First-principles data

We ran DFT-r2SCAN on SrCo2SbN [Cmcm, #63] (remark: metallic, and in good metals electrons carry most of the heat) and found that its bulk modulus divided by modulus of rigidity is 1.34, its longitudinal speed of sound is 4.38 km s⁻¹, its transverse sound velocity is 2.68 km s⁻¹, its average sound velocity is 2.96 km s⁻¹, its ΘD is 344 K and its minimum lattice thermal conductivity is 0.82 W/(m K).